DFT results

compound & symmetry & functional & result \\
\hline
Ni2BaGe2 & Pnma & r²SCAN & occupation n_4p per Ge atom 3.3; occupied Ge 4p band center relative to the Fermi level -3.07 eV \\
In3Au12Mg & P4/mmm & r²SCAN & occupation n_5d per Au atom 9.7; occupied Au 5d band center relative to the Fermi level -4.75 eV; occupation n_5s per In atom 1.4; occupied In 5s band center relative to the Fermi level -6.21 eV; occupation n_5p per In atom 2.4; occupied In 5p band center relative to the Fermi level -4.25 eV \\
Sr6Cu(CN2)2N3 & P21/c & r²SCAN & occupation n_3d per Cu atom 9.5; barycentre of the filled part of the Cu 3d band referenced to the valence band edge E_v -2.40 eV; occupation n_2p per C atom 2.0; barycentre of the filled part of the C 2p band referenced to the valence band edge E_v -6.92 eV; occupation n_2p per N atom 4.4; barycentre of the filled part of the N 2p band referenced to the valence band edge E_v -3.14 eV \\
Cs4PbO3 & P21 & r2SCAN+rVV10 & occupation n_5p per Cs atom 5.9; barycentre of the filled part of the Cs 5p band referenced to the valence band edge E_v -8.63 eV; occupation n_6s per Pb atom 1.5; barycentre of the filled part of the Pb 6s band referenced to the valence band edge E_v -6.26 eV; occupation n_6p per Pb atom 1.5; barycentre of the filled part of the Pb 6p band referenced to the valence band edge E_v -1.79 eV \\
RhSb3 & Im-3 & r²SCAN & occupation n_4d per Rh atom 8.4; occupied Rh 4d band center relative to the Fermi level -3.47 eV; occupation n_5s per Sb atom 1.7; occupied Sb 5s band center relative to the Fermi level -9.93 eV; occupation n_5p per Sb atom 3.2; occupied Sb 5p band center relative to the Fermi level -3.63 eV \\
BaInGa2Sn & Imm2 & r²SCAN & occupation n_4s per Ga atom 1.2; occupied Ga 4s band center relative to the Fermi level -6.29 eV; occupation n_4p per Ga atom 2.2; occupied Ga 4p band center relative to the Fermi level -3.33 eV; occupation n_5s per Sn atom 1.3; occupied Sn 5s band center relative to the Fermi level -7.82 eV \\
Ba8P4OF2 & I4/mmm & r2SCAN+rVV10 & occupation n_5p per Ba atom 5.9; barycentre of the filled part of the Ba 5p band referenced to the valence band edge E_v -13.30 eV; occupation n_3p per P atom 4.9; barycentre of the filled part of the P 3p band referenced to the valence band edge E_v -0.81 eV; occupation n_2p per O atom 5.3; barycentre of the filled part of the O 2p band referenced to the valence band edge E_v -2.78 eV \\
ZrScCSe & P-3m1 & r²SCAN & occupation n_4p per Se atom 4.7; occupied Se 4p band center relative to the Fermi level -4.27 eV \\